When NiGe(BO3)2 (R-3) (at 300 K) is calculated with r²SCAN+U, the phononic part of the thermal conductivity for heat flow along the crystallographic a axis is 24 W/(m·K), the phonon thermal conductivity along b is 24 W/(m·K) and the lattice part of the thermal conductivity along c is 18 W/(m·K).